Pt$_{2}$Ho$_{2}$O$_{7}$ in Fd$\bar{3}$m by DFT-r2SCAN (remark: 4f moments left out) → net spin moment 0.00 μ_B/atom
IrY$_{6}$As$_{2}$ in P$\bar{6}$2m by r2SCAN+rVV10 → partial DOS of Y 4d states at E$_{F}$ per eV and Y atom 0.43, partial DOS of Ir 5d states at E$_{F}$ per eV and Ir atom 0.16, partial DOS of As 4s states at E$_{F}$ per eV and As atom 0.007, partial DOS of As 4p states at E$_{F}$ per eV and As atom 0.049
Ga$_{3}$Co$_{2}$Mn in P4/mmm, -3.6% biaxial strain in the (110) plane by DFT-r2SCAN → net spin moment 0.42 μ_B/atom
ordered Ga$_{0.25}$Al$_{0.75}$P in P$\bar{4}$3m, substitutional manganese on the aluminum site (Mn$_\text{Al}$) by r2SCAN, against HSE06's band edges → depth of the donor charge transition level from the CBM 1.85 eV, acceptor level above the VBM 0.83 eV, deepest defect energy level (above the VBM or below the CBM, whichever is closer) 0.83 eV